Q: What does r²SCAN give for Ag2CdSnSe3S in Cm, monoclinic?
A: The EPC constant λ at a p-type doping level of 0.05 holes/atom (r2SCAN) is 0.293, the r2SCAN logarithmically averaged phonon energy ħω_log at a doping of 0.05 holes per atom is 7.5 meV, the superconducting critical temperature T_c at a hole doping of 0.05 per atom (anisotropic theory, r2SCAN) is 0.0 K and the superconducting T_c at 0.05 holes/atom (r2SCAN) is 0.0 K.